MgGeP2 (space group I-42d), at 600 K by DFT (r2SCAN) -> lattice thermal conductivity 11 W/(m K), isotopically pure lattice thermal conductivity 11 W/(m K), lattice thermal conductivity in 100 nm grains 5.9 W/(m K), lattice thermal diffusivity 5.9 mm²/s, isochoric heat capacity 1.81 MJ/(m³ K), heat capacity weighted anharmonic linewidth percent of frequency 1.6